DFT results

When tetragonal ZrCuSi2 (space group No. 129) is calculated with DFT-r2SCAN, the energy above hull is 23 meV/atom, the cohesive energy is 5.27 eV/atom, the states at Fermi level is 0.36 per eV per atom, the unenhanced Sommerfeld coefficient is 3.40 mJ/(mol K²) and the density is 5.66 g/cm³.
When orthorhombic BaIrAl3 (space group No. 74) is calculated with DFT-r2SCAN, the energy above hull is 6 meV/atom, the cohesive energy is 4.63 eV/atom, the states at Fermi level is 0.23 per eV per atom, the unenhanced Sommerfeld coefficient is 2.65 mJ/(mol K²), the density is 6.13 g/cm³ and the formation energy with spin-orbit coupling is -0.637 eV/atom.
When SrNi2In (space group Pmma) is calculated with DFT-r2SCAN, the energy above hull is 79 meV/atom, the cohesive energy is 3.58 eV/atom, the states at Fermi level is 0.74 per eV per atom, the unenhanced Sommerfeld coefficient is 7.00 mJ/(mol K²) and the density is 6.67 g/cm³.
When NbIrP (space group P-62m) is calculated with DFT-r2SCAN, the energy above hull is 79 meV/atom, the cohesive energy is 6.48 eV/atom, the states at Fermi level is 0.59 per eV per atom, the unenhanced Sommerfeld coefficient is 4.17 mJ/(mol K²), the density is 12.06 g/cm³ and the formation energy with spin-orbit coupling is -0.815 eV/atom.
When orthorhombic Pd2PtZn4 (space group No. 65) is calculated with DFT-r2SCAN, the energy above hull is 55 meV/atom, the cohesive energy is 3.33 eV/atom, the states at Fermi level is 0.28 per eV per atom, the unenhanced Sommerfeld coefficient is 4.62 mJ/(mol K²), the density is 10.39 g/cm³ and the formation energy with spin-orbit coupling is -0.492 eV/atom.
When monoclinic Ag3ZrI2Cl6 (space group No. 12) is calculated with r2SCAN+rVV10, the energy above hull is 40 meV/atom, the cohesive energy is 3.32 eV/atom, the states at Fermi level is 0.63 per eV per atom, the unenhanced Sommerfeld coefficient is 17.8 mJ/(mol K²), the density is 4.57 g/cm³ and the formation energy with spin-orbit coupling is -1.133 eV/atom.
We ran DFT-r2SCAN on hexagonal CaZrPt2As2 (space group No. 194) and found that its energy above hull is 35 meV/atom, its cohesive energy is 5.29 eV/atom, its states at Fermi level is 0.38 per eV per atom, its unenhanced Sommerfeld coefficient is 5.40 mJ/(mol K²), its density is 9.40 g/cm³ and its formation energy with spin-orbit coupling is -1.131 eV/atom.
When cubic RhPdZnGa (space group No. 216) is calculated with DFT-r2SCAN, the energy above hull is 43 meV/atom, the cohesive energy is 4.09 eV/atom, the states at Fermi level is 0.46 per eV per atom, the unenhanced Sommerfeld coefficient is 4.32 mJ/(mol K²) and the density is 10.43 g/cm³.